silver indium tungstate (No. 13), Mg_In defect; DD-RSH-CAM (remark: further charges may be stable); E(0/-) - E_VBM 0.92 eV; E_CBM - E(0/-) 3.79 eV